Computed values

SG4 predicts that BrFK2 (R-3m) has a cell volume (hexagonal axes) of 320.9 Å³ and a number of formula units Z of 3.
PBE+U predicts that Na2Ni3O8V (Pc) has a cell volume V (Z = 2) of 332.4 Å³.
r2SCAN+rVV10 predicts that Na4GeTe4 (P-421c) has a unit cell volume (18 atoms) of 569.9 Å³.
r2SCAN+rVV10 predicts that Br6CsNdSr (P-31c) has a volume of the unit cell (Z = 2) of 763.4 Å³.
r²SCAN predicts that CdPb3S6Sn2 (Amm2) has a conventional cell volume (24 atoms) of 606.5 Å³ and a volume per atom of 25.27 Å³.
r²SCAN predicts that CoSi3Zr (Cmmm) has a unit cell volume (20 atoms) of 297.0 Å³.
r²SCAN gives Ge3PdSr2 (Fmmm) a volume of the conventional unit cell of 1176 Å³ and a number of formula units Z of 8.
GGA-PBEsol gives MgO3Zn2 (I-4m2) a cell volume (12 atoms) of 141.6 Å³.
GGA-PBEsol gives Ge2Si7C3 (Cm) a unit cell volume of 360.3 Å³ and a number of atoms in the cell of 24.
r²SCAN predicts that FeGaLa6O2 (Fm-3m) (remark: not the ground state) has a unit-cell volume (Z = 4) of 1010 Å³ and a volume per atom of 25.26 Å³.
PET-OMat-S+D3(BJ) (machine-learned potential) predicts that ClINi (R3m) has a volume of the conventional unit cell (hexagonal axes, Z = 3) of 208.7 Å³ and a volume per atom of 23.19 Å³.
HISS gives AlPt (Pmma) a unit cell volume (4 atoms) of 57.05 Å³.
r2SCAN+D3(BJ) gives elemental nitrogen (P6_3/mmc) (remark: doubtful: two programs disagree under rev-vdW-DF2) a conventional cell volume (4 atoms) of 80.42 Å³.
PBE+U gives CoVP2O8 (P21/m) a unit cell volume (Z = 2) of 288.0 Å³ and a volume per atom of 12.00 Å³.
GGA-PBE gives CO8SiSn2 (Cmmm) a unit cell volume (Z = 2) of 282.6 Å³ and a volume per atom of 11.77 Å³.
r2SCAN+rVV10 gives Au2HgSiTe4 (I-4) a unit-cell volume (Z = 2) of 486.1 Å³ and a volume per atom of 30.38 Å³.